Calculated properties

Calculations on BBaO3 (#1) (under 4.5 GPa) with r2SCAN+D3(BJ) yield a direction-averaged optical dielectric constant of 2.987 and a polarization-averaged long-wavelength refractive index of 1.728.

Calculations on TlBSe3 (Cc) with DFT (r2SCAN) (remark: signs depend on the cell's orientation) yield a purely electronic Pockels coefficient r62 of -0.83 pm/V, a purely electronic Pockels coefficient r51 of 1.82 pm/V, a purely electronic Pockels coefficient r13 of 2.31 pm/V, a purely electronic Pockels coefficient r33 of -3.62 pm/V, a purely electronic Pockels coefficient r31 of -0.31 pm/V and a purely electronic Pockels coefficient r11 of -1.68 pm/V.

Calculations on the (111) facet of BiLuO3 (#15) (terminated by a half-occupied layer of O over Bi) with DFT (r2SCAN) yield a surface energy σ of 0.74 J m-2.

With DD-RSH-CAM, we obtain for the N_O defect in double perovskite Ba2O6SbY (#225) a transition level ε(+1/0) measured from the VBM of 2.37 eV, a transition level ε(+1/0) measured down from the CBM of 4.78 eV, a transition level ε(0/-1) measured from the VBM of 3.34 eV and a transition level ε(0/-1) measured down from the CBM of 3.81 eV.